Simulation summary

## CsInCl3 (space group Fm-3m), gap: G0W0
the Bethe-Salpeter equation (on r2SCAN's bands) results
binding energy of the lowest singlet exciton by the Bethe-Salpeter equation: 0.478 eV
separation of the first bright exciton from the lowest singlet: 5 meV
total oscillator strength of the first bright exciton: 4.40 per nm³
best-polarised oscillator strength of the first bright exciton: 4.4 per nm³
height of the lowest singlet exciton above the lowest triplet: 171.0 meV

## ZnIrF7 (space group C2/m)
GGA-PBE results
largest atomic moment: 0.82 μB
magnetisation: 0.00 T
lead of parallel spins over the best other order: -1 meV per magnetic atom

## Ag3FeSc3RhO9 (space group P3m1)
r2SCAN+U results
largest atomic moment: 3.74 μB
magnetisation: 0.00 T
lead of parallel spins over the best other order: -271 meV per magnetic atom

## Ba3N (space group P63/mcm), wavelength: 633, thickness: 10
r2SCAN, from the optical spectrum results
plasma energy of the free electrons: 2.61 eV

## L12 TiAl3
PET-OMAD-S (machine-learned potential) results
remark: doubtful: the cell and its end members may not have kept one structure
energy of mixing from Al and Ti in the Fm-3m structure: -386.8 meV/atom

## NaTaO3 (space group R3m)
HSE results
computed least direct gap: 4.76 eV
measured: NaTaO3 (perovskite, Pnma): band gap 4.0 eV (approximate)

## Rb2SnP2 (space group Ibam), temperature: 300
Boltzmann equation in r2SCAN results
mean lattice thermal conductivity in r2SCAN at 300 K: 0.93 W/(m K)

## LiLa2SbO6 (space group R-3)
r²SCAN results
static dielectric constant: 31.0

## Sc2InAl (space group Fm-3m)
r²SCAN results
bulk modulus: 77 GPa

## TlCu3Se2 (space group P-3m1)
r²SCAN results
formation energy: -0.20 eV/atom

## LuScAl2 (space group Fm-3m)
r²SCAN results
density: 5.63 g/cm³
energy above competing phases: 22 meV/atom
cohesive energy: 4.32 eV/atom
states at Fermi level: 0.29 per eV per atom

## mackinawite (FeS) (space group P4/nmm)
r²SCAN results
density: 3.74 g/cm³
energy above competing phases: -47 meV/atom
cohesive energy: 4.36 eV/atom
measured: density 4.3 g/cm³ (mackinawite, natural mineral, minor Ni, calculated from X-ray cell); FeS (phase not stated): cohesive energy 792 kJ/mol (heats of formation)